Computed values

CsRbNbCl4Br2 (space group I-4m2) by PBEsol => density of states within about 0.4 eV of the Fermi level 0.785 states/eV per atom, shear modulus (Hill average) 6.85 GPa, Young's modulus (Hill average) 17.42 GPa, highest zone-centre vibration of the computed cell 314.6 cm⁻¹, energy of mixing from Rb2NbCl4Br2 and Cs2NbCl4Br2 in the I4/mmm structure 1.672 meV/atom, Poisson's ratio (Hill average) 0.272